First-principles data

TlCaFeBr5 in C2/c by r2SCAN+U+rVV10 => unit cell volume (Z = 4) 1062 Å³
Ag2GeTe3 in Cmc21, no. 36 by DFT (PBEsol) => unit-cell volume 727.2 Å³, number of atoms in the cell 24
cubic NSc by PET-MAD-S 1.6 (machine-learned potential) => cell volume V (8 atoms) 89.81 Å³, volume per atom 11.23 Å³
gamma-GeMg2O4 by HSE06 hybrid DFT => conventional cell volume (56 atoms) 561.1 Å³, volume per atom 10.02 Å³
zinc-blende SiSn by revPBE => cell volume 228.1 Å³, number of formula units Z 4
AgIrS4 in P2/m, no. 10 by PBE0 => volume of the unit cell 112.5 Å³, number of atoms in the cell 6, volume per atom 18.76 Å³
PtAg2 in P2/m by r2SCAN meta-GGA => unit cell volume (12 atoms) 197.6 Å³
Br6NiSr in R-3, no. 148 by PET-OMAD-S (machine-learned potential) => cell volume V (hexagonal axes, Z = 3) 662.5 Å³, volume per atom 27.60 Å³
rock-salt CsF in Fm-3m by r2SCAN meta-GGA => volume of the unit cell 217.4 Å³, number of formula units Z 4, volume per atom 27.18 Å³
As3B3Ga2Sb2 in Imm2, no. 44 by DFT (PBEsol) => cell volume V (Z = 2) 375.1 Å³
orthorhombic BeN2Si by BEEF-vdW => volume of the conventional unit cell 135.8 Å³, number of atoms in the cell 16
As3Cd2KMg2 in R-3m, no. 166 by PET-MAD-S 1.6 (machine-learned potential) => conventional cell volume (hexagonal axes, 24 atoms) 610.4 Å³
Cs2BaTe2 in Ibam by r2SCAN+rVV10 => unit cell volume (20 atoms) 1118 Å³, volume per atom 55.90 Å³
NiRhSn4 in P4/mmm by r2SCAN meta-GGA => volume of the unit cell 123.7 Å³, number of atoms in the cell 6
Mg2O4S in P2/c, no. 13 by DFT (PBE) => volume of the conventional unit cell 225.8 Å³, number of atoms in the cell 14
Hf2IrPd in Fm-3m, no. 225 by r2SCAN-L => cell volume (16 atoms) 285.1 Å³
S3ScTb in Cmcm, no. 63 by r2SCAN meta-GGA => volume of the unit cell 415.2 Å³, number of formula units Z 4
C18H11BF2N2O2 in P21, no. 4 by r2SCAN+rVV10 => unit cell volume 694.1 Å³, number of atoms in the cell 72
F6Hg2Sr in P-3m1, no. 164 by r2SCAN meta-GGA => unit cell volume 133.7 Å³, number of atoms in the cell 9
GeTa4 in I-4, no. 82 by r2SCAN meta-GGA => cell volume 2822 Å³, number of atoms in the cell 160
Hg2MgTe3 in I4/mmm by DFT (PBEsol) => unit cell volume 322.0 Å³, number of atoms in the cell 12
thortveitite-type As2Cd2O7 by r2SCANh => volume of the unit cell 300.5 Å³, number of formula units Z 2
AuLi2Pd in I4/mmm, no. 139 by r2SCAN meta-GGA => unit cell volume 113.1 Å³, number of formula units Z 2, volume per atom 14.14 Å³
BaN3Ru in Cmcm, no. 63 by r2SCAN meta-GGA => cell volume V (20 atoms) 320.0 Å³